DFT results

orthorhombic niobium platinum silicide (NbPtSi) (Pnma); DFT-r2SCAN; cell volume: 182.3 Å³; number of atoms in the cell: 12
tetragonal copper gallium aluminum selenide (Cu$_{2}$GaAlSe$_{4}$) (I-42m); WC; cell volume: 345.0 Å³; number of formula units Z: 2; volume per atom: 21.56 Å³
orthorhombic SbOCl (Pnma); r2SCAN+D4; cell volume: 292.9 Å³; number of atoms in the cell: 12
rhombohedral SbInS$_{3}$ (R3c); DFT-r2SCAN; cell volume (hexagonal axes, 30 atoms): 763.6 Å³; volume per atom: 25.45 Å³
tetragonal intermetallic ZrAg$_{2}$Zn (P4mm); DFT-r2SCAN; cell volume: 71.12 Å³; number of formula units Z: 1
trigonal sodium calcium holmium bromide (NaCaHoBr$_{6}$) (P-31c); r2SCAN+rVV10; cell volume: 568.8 Å³; number of atoms in the cell: 18
AgCuSnTe3 (P21/m); DFT-PBEsol; cell volume: 304.1 Å³; number of formula units Z: 2
CoRu (Pm-3m); PET-OMat-S (machine-learned potential); cell volume (2 atoms): 24.97 Å³